Calculated properties

TiCu4Al3 (#139)
functional: MACE-MPA-0 (machine-learned potential)
enthalpy of formation: -0.2 eV per atom

Th2NiC2 (#139)
functional: r2SCAN meta-GGA
enthalpy of formation: -0.5 eV per atom